[rSCAN] Ge3S2Se (space group Immm): unit cell volume (12 atoms) = 245.8 Å³, volume per atom = 20.48 Å³
[r²SCAN] Ba3SrBiO6 (space group R-3): volume of the unit cell (hexagonal axes) = 1223 Å³, number of atoms in the cell = 66
[r²SCAN+U] Cs2NiAtO6 (space group C2/m): unit cell volume = 388.6 Å³, number of formula units Z = 2
[HSE06] UW9O30 (space group P2/c): unit-cell volume (Z = 2) = 1120 Å³
[r²SCAN] A15 Mo3Ge: conventional cell volume (Z = 2) = 120.2 Å³
[SevenNet-l3i5 (machine-learned potential)] Fe2Pt8CoNi5 (space group I-42m): unit cell volume (Z = 2) = 425.9 Å³
[PBEsol] MnAu3 (space group I4/mmm) (remark: not the ground state): volume of the conventional unit cell = 262.1 Å³, number of atoms in the cell = 16
[PBEsol] Zr4Mo (space group I4/m): cell volume = 205.7 Å³, number of atoms in the cell = 10
[r²SCAN] L12 Fe3Al: unit cell volume (4 atoms) = 48.35 Å³
[r²SCAN] Ga2V3O8 (space group Cmce): unit cell volume (Z = 4) = 553.8 Å³
[r²SCAN+U] K2NiO3 (space group Cmcm): unit cell volume = 423.6 Å³, number of formula units Z = 4, volume per atom = 17.65 Å³
[HSE12] CsNa4CuO2Se (space group P4/mmm): unit cell volume = 210.6 Å³, number of atoms in the cell = 9
[HSEsol] K4S5 (space group Cm): cell volume V (Z = 2) = 508.7 Å³, volume per atom = 28.26 Å³
[HSE06] BaGe3SiO9 (space group P3): unit-cell volume (Z = 3) = 545.2 Å³
[r²SCAN] CaFeIn3O4 (space group R-3m): unit cell volume (hexagonal axes, Z = 6) = 934.7 Å³
[r²SCAN+rVV10] Rb2Pb2Te3 (space group C2/c): volume of the conventional unit cell (28 atoms) = 1132 Å³
[r²SCAN] K2CrP2 (space group Ibam): conventional cell volume (20 atoms) = 544.4 Å³
[PBEsol] HfMoCN (space group R3m): unit-cell volume (hexagonal axes) = 262.7 Å³, number of atoms in the cell = 24
[TM] Pd4Al7In (space group P-43m): cell volume (12 atoms) = 210.4 Å³
[HSE06] CsAuSe2 (space group P4/mbm): cell volume = 268.0 Å³, number of atoms in the cell = 8
[r²SCAN] Ru3Pd (space group Cmcm): unit cell volume = 220.8 Å³, number of atoms in the cell = 16
[r²SCAN+SOC] In3Al2N3P2 (space group R3m): unit cell volume (hexagonal axes) = 512.8 Å³, number of formula units Z = 3, volume per atom = 17.09 Å³
[r²SCAN] Co2MoAl (space group Fm-3m): conventional cell volume = 201.0 Å³, number of formula units Z = 4
[PBE] Fe3CoPt2 (space group P4/mmm): unit cell volume (6 atoms) = 78.96 Å³
[PBEsol] PbHfO3 (space group P21/m): unit cell volume = 148.3 Å³, number of formula units Z = 2, volume per atom = 14.83 Å³
[MEAM (force field)] Co5Al6 (space group Immm): unit cell volume (22 atoms) = 275.4 Å³
[SCAN] tetragonal WSi2 (space group I4/mmm): volume of the conventional unit cell = 79.64 Å³, number of formula units Z = 2
[PET-OMAD-S (machine-learned potential)] Al (space group I4/mmm): cell volume (2 atoms) = 32.36 Å³
[PET-OMAD-S+D3(BJ) (machine-learned potential)] In3PAs2 (space group Imm2): unit cell volume (Z = 2) = 317.1 Å³
[SevenNet-0+D3(BJ) (machine-learned potential)] Li2PtF6 (space group Fm-3m): unit-cell volume (36 atoms) = 473.9 Å³
[MS-B86bl] Cd3Sn3Se2Te4 (space group C2/m): conventional cell volume = 680.9 Å³, number of formula units Z = 2
[r²SCAN] Cs2O8IBr (space group I-4m2): volume of the unit cell = 509.5 Å³, number of formula units Z = 2, volume per atom = 21.23 Å³